Calculated properties

We ran HSE06 on the (111̄) Al₂Si₂O₇ surface (C2/c) (outermost layer 2 O, subsurface AlO, from the bulk band edges) and found that its CBM depth below vacuum is 2.05 eV.
We ran r2SCAN on Sc₂MgAu₂Zn₂Al (P4̄m2) and found that its heat of formation is -0.58 eV per atom.
When shandite Co₃InSnS₂ is calculated with r2SCAN, the high-frequency relative permittivity is 30.4, the ε_ion is 21.5, the index of refraction (n) is 5.51, the Δn is 1.845, the reflectivity below the band gap is 0.480 and the high-frequency polarizability α∞ is 23.3 Å³ per formula unit.
We ran r²SCAN+U on Sc₃VO₆ (R3̄) and found that its ρ is 4.07 g cm⁻³.
We ran r²SCANh on NaZn₅V₅O₁₇(SO₄) (P1) and found that its net magnetization is 0.00 Bohr magnetons per atom.
We ran HSE03 on Mn₂FeSi (F4̄3m) (remark: not the ground state; doubtful) and found that its volume per atom is 13.9 Å³/atom.
When Sc₂AlBN₄ (Pm) is calculated with PBEsol, the volume per atom is 10.1 Å³/atom.
We ran r²SCAN+rVV10 on I41/amd YSi2(001) on Fd-3m MgAl2O4(100) and found that its shortest distance across the interface is 2.18 angstrom.
When CeMnCl₆ (C2/m) is calculated with HSE06, the calculated E_gap is 1.90 eV.
When Zr₂Co₆C (Fm3̄m) is calculated with r2SCAN, the unscreened Drude plasma energy is 2.46 eV, the lowest-energy plasmon is 11.53 eV, the percentage of solar radiation absorbed by an opaque slab is 43 %, the visible light transmittance of a 10 nm film is 14 % and the mean interband ε″ (800–2500 nm) is 30.
We ran r²SCAN+rVV10 shifted to the HSE06 gap on C28H16Cu2F8N2O10 (P-1) and found that its refractive index n (λ → ∞) is 1.69, its high-frequency relative permittivity is 2.86, its optical constant n at 589 nm is 1.72, its Δn(λ → ∞) is 0.289, its birefringence at 589 nm is 0.313 and its Vd is 36.
We ran r²SCAN+U on ScGaCr2O6 (R3) (at 300 K) and found that its cutoff frequency for 50% of the phonon heat transport is 87 cm⁻¹ and its cutoff frequency for 90% of the phonon heat transport is 223 cm⁻¹.
We ran r2SCAN on Ru7Co (Fm-3m) (+1.6% biaxial strain in the (001) plane, other dimensions held) and found that its mean density of states in a window of roughly ±0.2 eV centred on EF is 1.074 states/eV per atom, its strain energy Es is 15.03 meV atom⁻¹ and its mean in-plane normal stress in the tension-positive convention is 10.90 GPa.
When Y3MgRuIr2Zn2 (Amm2) is calculated with r2SCAN, the principal EFG component Vzz at the Mg site is -0.98 ×10²¹ V/m², the Mg-site field-gradient asymmetry parameter is 0.29, the Mg quadrupolar coupling magnitude is 4.70 MHz, the maximum magnesium nuclear quadrupole resonance (NQR) frequency is 1.39 MHz and the principal EFG component Vzz at the Ru site is -4.24 ×10²¹ V/m².
When C₃H₅ClN₂O (P2₁/c) is calculated with r²SCAN+rVV10, the elastic constant C46 is 1.0 GPa.
We ran HSE06 on a neutral S vacancy defect (site 1 of 4) in Zn₄S₂SeTe (P3m1) (relative to the pure elements, supercell of 48 atoms) (remark: doubtful: it includes the strain energy of another functional's geometry) and found that its formation energy is 3.73 eV.
When the (120) surface of marcasite-type FeSe2 (Pnnm) (no spin) is calculated with r2SCAN, the surface formation energy is 1.00 J/m².
We ran r2SCAN on CeCoIn5 (P4/mmm) and found that its mean Ce Bader volume is 21.8 Å3, its mean Co Bader volume is 16.2 Å3 and its mean In Bader volume is 24.6 Å3.
We ran r2SCAN on iridium diphosphide (P2₁/c) and found that its average on-site harmonic force constant for iridium is 380 N/m and its average on-site harmonic force constant for phosphorus is 274 N/m.
We ran r2SCAN on the HfMo₂/AlGaSb₂ (001) interface and found that its specific interface energy γi is 0.78 J/m².
We ran r²SCAN+rVV10 on Na₃InCl₆ (P3̄1c) and found that its high-frequency edge of the phonon DOS is 294 cm⁻¹, its first moment of the normalized phonon density of states is 155 cm⁻¹, its Debye temperature from the mean lattice vibrational frequency is 297 K, its largest phonon band gap is 23 cm⁻¹, its zero-point vibrational energy is 28.8 meV atom⁻¹ and its specific isochoric heat capacity cv at T = 298 K is 0.596 J/g·K.
When Ti₂Pt₄Cu₃ (C2/m) is calculated with r2SCAN, the Im ε_inter at ħω = 0.5 eV is 50, the Im ε_inter at ħω = 0.75 eV is 35, the Im ε_inter at ħω = 1 eV is 28, the Im ε_inter at ħω = 1.25 eV is 30, the Im ε_inter at ħω = 1.5 eV is 35 and the Im ε_inter at ħω = 2 eV is 30.
When HfCo2Ni2In3 (P-4m2) is calculated with PBEsol, the volume per atom is 14.8 Å³/atom.
We ran r2SCAN on BaSrMgB₂S₆ (Cm) and found that its mean clamped-ion dielectric constant is 4.679 and its long-wavelength refractive index n∞ averaged over polarisation directions is 2.163.
We ran HSE06 on CeSi₂O₆ (P3̄1m) and found that its calculated E_gap is 3.28 eV.
When w-boron arsenide (600 K) is calculated with r2SCAN, the cutoff frequency for 50% of the phonon heat transport is 181 cm⁻¹ and the cutoff frequency for 90% of the phonon heat transport is 246 cm⁻¹.
When TaPtSi (P6̄2m) is calculated with r2SCAN, the principal EFG component Vzz at the Ta site is -15.0 ×10²¹ V/m², the Ta-site field-gradient asymmetry parameter is 0.27, the Ta quadrupolar coupling magnitude is 1152 MHz and the maximum tantalum nuclear quadrupole resonance (NQR) frequency is 245 MHz.
We ran HISS on Ba4MgCd (P4/mmm) and found that its calculated E_gap is 0.00 eV.
We ran r2SCAN on Sr2Cu2PuS5 (C2/m) and found that its site-projected magnetic moment of Cu is -0.08 μB and its site-projected magnetic moment of Pu is 4.19 μB.
When Ag₆TaNbTe₈ (P4̄m2) is calculated with r²SCAN+rVV10, the modulus of elasticity in shear is 10.8 GPa, the tensile modulus is 28.1 GPa, the ν is 0.30, the ρ is 6.31 g cm⁻³, the incompressibility K is 22.8 GPa and the universal anisotropic index is 0.49.
When Li₂GeI₄ (C2/m) is calculated with PBEsol (remark: without LO-TO splitting), the highest Γ-point phonon frequency is 271 cm⁻¹.
We ran r2SCAN on Ga₂TiF₈ (C2/m) and found that its first-neighbor distance r(Ga–F) is 1.86 angstrom and its first-neighbor distance r(Ti–F) is 1.88 angstrom.